Simulation summary

Compound, Symmetry, Method, Result
ZnHgAs₄, "P1, no. 1", r2SCAN+rVV10, unit cell volume (24 atoms) 597.4 Å³
Hg₅SeTe₄, "I4̄, no. 82", Stillinger-Weber (force field), unit cell volume 650.4 Å³; number of formula units Z 2
MoZrN₂, "P6̄m2, no. 187", GGA-PBEsol, unit cell volume (Z = 1) 42.73 Å³; volume per atom 10.68 Å³
Sr4Cu4Sb3As, I4mm, r²SCAN, unit cell volume 597.5 Å³; number of formula units Z 2; volume per atom 24.89 Å³
CdAg₂I₄, "I4̄2m, no. 121", GGA-PBEsol, unit cell volume (14 atoms) 508.2 Å³
KRbAs, "Pmma, no. 51", r2SCAN+rVV10, unit cell volume 691.0 Å³; number of atoms in the cell 18
Al₇InN₅AsP₂, "Pm, no. 6", HSE06, unit cell volume (16 atoms) 230.9 Å³
Rh₂B, "Pnnm, no. 58", SG4, unit cell volume (Z = 2) 70.34 Å³
CdSe, Fm-3m, PBEsol+SOC, unit cell volume (8 atoms) 178.1 Å³; volume per atom 22.26 Å³
In₅CuBa, "P4/mmm, no. 123", AM05, unit cell volume (Z = 1) 178.9 Å³
Lu2Zr3C2O4, P-3m1, r²SCAN, unit cell volume (Z = 1) 141.9 Å³; volume per atom 12.90 Å³
AlIn₂Sb₃, "P3m1, no. 156", MACE-MPA-0 (machine-learned potential), unit cell volume (Z = 1) 203.6 Å³; volume per atom 33.94 Å³
NaPN2, Fd-3m, vdW-DF-cx, unit cell volume (Z = 8) 415.7 Å³
CaF2-type CoSi₂, -, PET-OMat-S (machine-learned potential), unit cell volume 153.7 Å³; number of atoms in the cell 12
RhYTe, "Pnma, no. 62", GGA-PBE, unit cell volume 259.1 Å³; number of atoms in the cell 12; volume per atom 21.59 Å³
Ru3CuAl2, P3m1, AM05, unit cell volume (6 atoms) 81.09 Å³